Simulation summary

We ran DFT (r2SCAN) on TlSc3N2 (space group P63/mmc) and found that its Fermi-level DOS including spin-orbit effects is 0.31 per eV per atom.
We ran DFT (r2SCAN) on monoclinic LaAu3Ge2 (space group C2/m) and found that its Fermi-level DOS including spin-orbit effects is 0.29 per eV per atom.
We ran DFT (r2SCAN) on orthorhombic La2In5Sn (space group Pbam) and found that its Fermi-level DOS including spin-orbit effects is 0.38 per eV per atom.
We ran DFT (r2SCAN) on cubic Co3Sn7 (space group Im-3m) and found that its Fermi-level DOS including spin-orbit effects is 0.33 per eV per atom.
When Yb3Rh4Ge13 (space group Pm-3n) is calculated with DFT (r2SCAN), the Fermi-level DOS including spin-orbit effects is 1.02 per eV per atom.
We ran DFT (r2SCAN) on tetragonal Ca2Pd4Sb3As (space group P-4m2) and found that its Fermi-level DOS including spin-orbit effects is 0.40 per eV per atom.
We ran DFT (r2SCAN) on monoclinic Ni8GaSb2 (space group C2/m) and found that its Fermi-level DOS including spin-orbit effects is 0.75 per eV per atom.
When Y2Ir5SnSi2 (space group P4/mbm) is calculated with DFT (r2SCAN), the Fermi-level DOS including spin-orbit effects is 0.29 per eV per atom.